Formula	Symmetry	Case	Method	Remark	Result
MgHgS2 (magnesium mercury sulfide)	-	slab model of the (010) surface, about 9 Å thick (on the ordered crystal's own axes)	HISS+SOC	-	electron affinity 3.89 eV
MgZn2O3 (magnesium zinc oxide)	Imm2, no. 44	(100) slab, terminated by MgZn2O3 over MgZn2O3, from the bulk band edges	HSE06	-	surface electron affinity 3.53 eV
zavaritskite (BiOF)	P4/nmm, no. 129	(001) slab, terminated by F over Bi, from the bulk band edges	r2SCAN	-	surface electron affinity 3.10 eV
CaV2O6	C2/m	(20-1) surface, ending in O over V, from the bulk band edges	r2SCAN	-	surface electron affinity 5.72 eV
MgSeO3·2H2O (010) surface	P21/c, no. 14	terminated by H (out of OH) over H, O (out of MgSeOH), O, O, MgSeH (out of MgSeOH), O, O (out of OH) and H, from the bulk band edges	r2SCAN	-	surface electron affinity 1.96 eV
BaGeS3 (10-1) surface	P21/c, no. 14	terminated by BaS over S, from the bulk band edges	r2SCAN+rVV10	-	surface electron affinity 2.44 eV
Tl2ZnF4 (thallium zinc fluoride)	I4/mmm, no. 139	(001) slab, 13.8 Å film	HLE16	-	surface electron affinity 1.79 eV
Cs4RuO4	I4/m	(001) surface, 5.9 Å film	HSEsol	not the ground state	surface electron affinity 0.72 eV
K2Co(HPO3)2·2H2O	C2/m	(20-1) surface, ending in K over O, from the bulk band edges	HSE06	-	surface electron affinity -0.63 eV
MgFeF4 (magnesium iron fluoride)	Cmmm, no. 65	(100) slab, terminated by F over MgFeF2, from the bulk band edges	r2SCAN+U	-	surface electron affinity 2.43 eV
NiPS	P21/c	(010) surface, 10.9 Å film	HSE12s	doubtful	surface electron affinity 5.69 eV
Cs6GaSb3 (cesium gallium antimonide)	P21/m, no. 11	(10-1) slab, terminated by Cs over Cs and Ga, from the bulk band edges	HSE06	-	surface electron affinity 1.27 eV
SmKP4O12 (010) surface	C2/c, no. 15	terminated by 2 O over 2 O, from the bulk band edges	r2SCAN	4f levels left out	surface electron affinity 1.61 eV